First-principles data

Calculations on SiS2 (Fd-3m) with r2SCAN yield a crystallographic density Dx of 2.90 g cm⁻³, an energy relative to competing phases of 167 meV/atom and a cohesive energy Ec of 4.12 eV/atom. In experiments on SiS2 (Ibam), the density is 2020 kg/m³ (298 K) and the cohesive energy is 4.21 eV per atom (heats of formation).
Calculations on amorphous Si87Ti8Ta5 oxynitride with 6% N with a learned potential yield a dens. of 2.547 g cm⁻³, an atomic density of 66.448 atoms/nm³ and a mean cation co-ordination number of 4.059.
With r2SCAN+rVV10, we obtain for La3Sb2S (P-3m1) a crystallographic density Dx of 6.10 g cm⁻³, an energy relative to competing phases of 31 meV/atom, a cohesive energy Ec of 5.36 eV/atom and a D(EF) of 0.35 per eV per atom.
With r2SCAN, we obtain for hexagonal In2PdLu6 (No. 189) a crystallographic density Dx of 9.847 g cm⁻³, an average distance from each atom to its closest neighbor of 3.050 Å, a lattice constant a of 8.529 Å, a unit cell dimension c of 3.710 Å and an average distance from the Lu site to its first coordination shell of 3.353 Å.
Calculations on CoN (F-43m) (-4.5% uniaxial strain along [110]) with r2SCAN yield a crystallographic density Dx of 6.541 g cm⁻³, an average distance from each atom to its closest neighbor of 1.805 Å, a shortest N nearest-neighbour distance of 1.805 Å, a longest N–X distance (X = first-shell neighbor) of 1.835 Å and a ⟨ε⊥⟩ of 1.797 %.
With r2SCAN, we obtain for ThGe2 (Cmcm) a crystallographic density Dx of 8.86 g cm⁻³. Experimentally, it has a density of 8.64 g/cm³ (ZrSi2 type, pycnometry).
Calculations on amorphous Ge24Si36Te40 (at.%) with r2SCAN+rVV10 (remark: a learned potential made the glass) yield a dens. of 4.535 g cm⁻³, an elastic modulus of 39.994 GPa, an average coordination number Z of 3.213, an average bond length of 2.512 Å and an energy of formation of 0.087 eV/atom.
With r2SCAN+rVV10, we obtain for Sc7Ga2Te2 (C2/m) a crystallographic density Dx of 4.77 g cm⁻³, an energy relative to competing phases of 26 meV/atom, a cohesive energy Ec of 4.49 eV/atom and a D(EF) of 0.75 per eV per atom.
Calculations on hexagonal Rh12Mn2P7 (No. 174) with r2SCAN yield a crystallographic density Dx of 8.92 g cm⁻³, an energy relative to competing phases of 75 meV/atom, a cohesive energy Ec of 5.29 eV/atom and a D(EF) of 0.48 per eV per atom.
Calculations on tetragonal FeMnSi5 (No. 129) with r2SCAN yield a crystallographic density Dx of 4.54 g cm⁻³, an energy relative to competing phases of 126 meV/atom, a cohesive energy Ec of 4.56 eV/atom and a D(EF) of 0.27 per eV per atom.
With r2SCAN, we obtain for hexagonal NiSrP (No. 187) a crystallographic density Dx of 4.95 g cm⁻³, an energy relative to competing phases of 51 meV/atom, a cohesive energy Ec of 4.23 eV/atom and a D(EF) of 0.53 per eV per atom.
Calculations on TiV2O6 (P42/mnm) with r2SCAN+U yield a crystallographic density Dx of 4.52 g cm⁻³ and an energy relative to competing phases of 15 meV/atom.
With r2SCAN, we obtain for monoclinic MoTl2O6 (No. 14) a crystallographic density Dx of 8.50 g cm⁻³, an energy relative to competing phases of -2 meV/atom and a cohesive energy Ec of 4.35 eV/atom.
With PBEsol, we obtain for monoclinic SnIn3Ag4Sb4 (No. 6) a crystallographic density Dx of 8.353 g cm⁻³, an average distance from each atom to its closest neighbor of 2.932 Å, a β angle of the conventional unit cell of 90.75 deg, a mean In–neighbor distance (15 nearest neighbors) of 3.394 Å and a mean Sn–neighbor distance (15 nearest neighbors) of 3.402 Å.
With r2SCAN, we obtain for Au2AlGaS4 (I-4) a crystallographic density Dx of 6.123 g cm⁻³, an average distance from each atom to its closest neighbor of 2.331 Å, a lattice constant a of 5.638 Å, a unit cell dimension c of 10.56 Å and a mean distance between the gold site and the 4 closest atoms of 2.514 Å.
With r2SCAN, we obtain for tetragonal ZrHf2Pb2N3 (No. 139) a crystallographic density Dx of 10.86 g cm⁻³ and a D(EF) of 0.43 per eV per atom.
Calculations on Ni50W22B28 glass (at.%) with r2SCAN (remark: a learned potential made the glass) yield a mass density ρm of 11.6 g cm⁻³.
Calculations on tetragonal NdTeO3Br (No. 129) with r2SCAN+rVV10 yield a crystallographic density Dx of 6.66 g cm⁻³.
Calculations on BaFe2Sb2 (I4/mmm) with PBEsol (remark: not the ground state) yield a crystallographic density Dx of 7.210 g cm⁻³, an average distance from each atom to its closest neighbor of 2.739 Å, a lattice constant a of 4.382 Å, a unit cell dimension c of 11.81 Å and a mean distance between the iron site and the 4 closest atoms of 2.545 Å.
With PBEsol, we obtain for monoclinic Cu3Ni6Ru4Co2 (No. 12) a crystallographic density Dx of 10.29 g cm⁻³, an average distance from each atom to its closest neighbor of 2.494 Å, a lattice constant a of 4.420 Å, a unit-cell edge length b of 7.667 Å, a unit cell dimension c of 10.14 Å and a β angle of the conventional unit cell of 90.14 deg.
Calculations on amorphous In38Sn36Zn26 oxide with r2SCAN+rVV10 (remark: a learned potential made the glass) yield a dens. of 6.508 g cm⁻³, an elastic modulus of 111.138 GPa, a mean number of nearest neighbours around a cation of 5.409, an average bond length of 2.090 Å and an energy of formation of -1.729 eV/atom.
With r2SCANh, we obtain for monoclinic Sn7TiZn8Cu16S32 (No. 8) a crystallographic density Dx of 4.53 g cm⁻³ and an energy relative to competing phases of 11 meV/atom.
Calculations on hexagonal PbHf4C3 (No. 194) with r2SCAN yield a crystallographic density Dx of 13.10 g cm⁻³, an energy relative to competing phases of 3 meV/atom, a cohesive energy Ec of 7.31 eV/atom and a D(EF) of 0.25 per eV per atom.
With r2SCAN, we obtain for tetragonal Nb5CrO6 (No. 123) a crystallographic density Dx of 6.95 g cm⁻³, an energy relative to competing phases of 51 meV/atom, a cohesive energy Ec of 6.53 eV/atom and a D(EF) of 0.31 per eV per atom.